formula	space group	functional	result
niobium iron silicide Nb₂FeSi₂	No. 71	r2SCAN meta-GGA	ρ × λ (worst axis) 22.8 ×10⁻¹⁶ Ω m²; transport spin polarization Pt -20 %
La-Y-Co compound LaYCo₂	No. 38	r2SCAN meta-GGA	ρ × λ (worst axis) 103 ×10⁻¹⁶ Ω m²
lanthanum manganese antimonide La₄Mn₃Sb₈	No. 121	r2SCAN+rVV10	ρ × λ (worst axis) 185 ×10⁻¹⁶ Ω m²; transport spin polarization Pt 17 %
Hf-Ta-Nb compound HfTa₁₄Nb	No. 65	r2SCAN meta-GGA	ρ × λ (worst axis) 7.62 ×10⁻¹⁶ Ω m²
Y-Hf compound YHf₃	No. 194	r2SCAN meta-GGA	ρ × λ (worst axis) 33.7 ×10⁻¹⁶ Ω m²
K-Au compound K₂Au	No. 140	r2SCAN meta-GGA	ρ × λ (worst axis) 46.0 ×10⁻¹⁶ Ω m²
silver cobalt chloride Ag₃Co₂Cl₈	No. 12	r2SCAN+U	ρ × λ (worst axis) 91.1 ×10⁻¹⁶ Ω m²; transport spin polarization Pt 66 %
AcCmN₂	No. 166	r2SCAN meta-GGA	ρ × λ (worst axis) 326 ×10⁻¹⁶ Ω m²; transport spin polarization Pt 100 %
Ti-Ta-Rh compound TiTa₂Rh₉	No. 123	r2SCAN meta-GGA	ρ × λ (worst axis) 11.6 ×10⁻¹⁶ Ω m²
La5Pd5Cu2	C2/m	r2SCAN meta-GGA	ρ × λ (worst axis) 33.5 ×10⁻¹⁶ Ω m²
Ti4Cr9	R-3m	r2SCAN meta-GGA	ρ × λ (worst axis) 37.8 ×10⁻¹⁶ Ω m²
La-Sc-Al compound La₂ScAl	No. 99	r2SCAN meta-GGA	ρ × λ (worst axis) 84.9 ×10⁻¹⁶ Ω m²
Sr-Ca-Ga-Sn compound SrCaGaSn	No. 38	r2SCAN meta-GGA	ρ × λ (worst axis) 194 ×10⁻¹⁶ Ω m²
Y-Sc-Mg compound Y₃ScMg₄	No. 123	r2SCAN meta-GGA	ρ × λ (worst axis) 17.5 ×10⁻¹⁶ Ω m²; transport spin polarization Pt 16 %
Sr3Zn8Al3	Immm	r2SCAN meta-GGA	ρ × λ (worst axis) 33.0 ×10⁻¹⁶ Ω m²
Pd-Au-Bi compound PdAuBi	No. 107	r2SCAN meta-GGA	ρ × λ (worst axis) 12.3 ×10⁻¹⁶ Ω m²
Nb-Pd-Al compound NbPd₁₂Al₃	No. 123	r2SCAN meta-GGA	ρ × λ (worst axis) 27.9 ×10⁻¹⁶ Ω m²
W-Ru-Ir compound W₃RuIr₂	No. 123	r2SCAN meta-GGA	ρ × λ (worst axis) 16.3 ×10⁻¹⁶ Ω m²
Ba-Sr-Al compound Ba₂Sr₃Al₉	No. 166	r2SCAN meta-GGA	ρ × λ (worst axis) 67.8 ×10⁻¹⁶ Ω m²
Y₆SbAs₂S₃	No. 12	r2SCAN meta-GGA	ρ × λ (worst axis) 25.9 ×10⁻¹⁶ Ω m²
tungsten molybdenum germanide WMoGe₄	No. 123	r2SCAN meta-GGA	ρ × λ (worst axis) 52.1 ×10⁻¹⁶ Ω m²
ThCr2Si2-type Ir₂SmSi₂	-	r2SCAN meta-GGA	ρ × λ (worst axis) 20.4 ×10⁻¹⁶ Ω m²
La-Pd compound La₄Pd	No. 87	r2SCAN meta-GGA	ρ × λ (worst axis) 20.2 ×10⁻¹⁶ Ω m²
zinc manganese nitride ZnMnN	No. 8	r2SCAN meta-GGA	ρ × λ (worst axis) 41.5 ×10⁻¹⁶ Ω m²
Sr2PtGa4Ge3	P-4m2	r2SCAN meta-GGA	ρ × λ (worst axis) 97.0 ×10⁻¹⁶ Ω m²
Ti-Nb-Ni compound Ti₂NbNi	No. 123	r2SCAN meta-GGA	ρ × λ (worst axis) 14.3 ×10⁻¹⁶ Ω m²
Sc-Zr-Rh compound ScZr₂Rh₅	No. 55	r2SCAN meta-GGA	ρ × λ (worst axis) 28.5 ×10⁻¹⁶ Ω m²
strontium phosphide Sr₃P	No. 166	r2SCAN+rVV10	ρ × λ (worst axis) 123 ×10⁻¹⁶ Ω m²; transport spin polarization Pt -25 %
barium rhodium phosphide Ba₂RhP	No. 38	r2SCAN+rVV10	ρ × λ (worst axis) 226 ×10⁻¹⁶ Ω m²
Mg-Ag-Ga compound Mg₂Ag₃Ga₈	No. 12	r2SCAN meta-GGA	ρ × λ (worst axis) 20.8 ×10⁻¹⁶ Ω m²
PdTe₂ (palladium ditelluride)	No. 64	r2SCAN+rVV10	ρ × λ (worst axis) 27.2 ×10⁻¹⁶ Ω m²
Ti-Ga-Al compound Ti₅GaAl₄	No. 123	r2SCAN meta-GGA	ρ × λ (worst axis) 14.1 ×10⁻¹⁶ Ω m²